Calculated properties

## Cd₃Zn₃TeS₂Se₃ (space group P31m)
LDA results
cell volume (Z = 1): 293.7 Å³

## RbSnCl₃ (space group R3c)
r²SCAN+rVV10 results
conventional cell volume (hexagonal axes): 951.9 Å³
number of atoms in the cell: 30

## CdZnO2 (space group P3m1)
PBEsol results
unit cell volume: 165.7 Å³
number of formula units Z: 3

## SrMgS₂ (space group P4/mmm)
PET-MAD-S 1.6 (machine-learned potential) results
unit-cell volume: 92.94 Å³
number of formula units Z: 1
volume per atom: 23.24 Å³

## zincblende GeC
r2SCAN results
volume of the unit cell (Z = 4): 95.60 Å³
volume per atom: 11.95 Å³

## HgBa₂Ca₂Zn₃O₈ (space group P4/mmm)
LDA results
volume of the conventional unit cell: 227.9 Å³
number of atoms in the cell: 16
volume per atom: 14.24 Å³

## ZrNb₂VN₄ (space group Imm2)
PBEsol results
unit-cell volume: 164.4 Å³
number of formula units Z: 2

## Ca5Mg4Y (space group P4/mmm)
PBEsol results
cell volume: 313.0 Å³
number of atoms in the cell: 10
volume per atom: 31.30 Å³

## V4Cr3Fe2 (space group P-3m1)
r2SCAN results
unit-cell volume: 114.7 Å³
number of formula units Z: 1

## SnP₂S₆ (space group R3)
SCAN results
unit cell volume (hexagonal axes, 27 atoms): 635.6 Å³

## LaEuPd₆Au₄ (space group Immm)
PBEsol results
unit cell volume (24 atoms): 452.1 Å³
volume per atom: 18.84 Å³

## Cu₈Al (space group I4/mmm)
r2SCAN results
cell volume: 211.0 Å³
number of atoms in the cell: 18
volume per atom: 11.72 Å³

## V3WMo (space group C2/m)
r2SCAN results
unit cell volume: 283.4 Å³
number of atoms in the cell: 20

## Pr₂O₂Se (space group P3̄m1)
r2SCAN results
conventional cell volume: 100.8 Å³
number of atoms in the cell: 5

## LiCu₂Cd₂In₃Se₈ (space group Pmm2)
r²SCAN+rVV10 results
unit cell volume: 409.3 Å³
number of atoms in the cell: 16

## TaRh (space group Pm3̄m)
PET-OMat-S (machine-learned potential) results
unit cell volume (Z = 1): 32.58 Å³
volume per atom: 16.29 Å³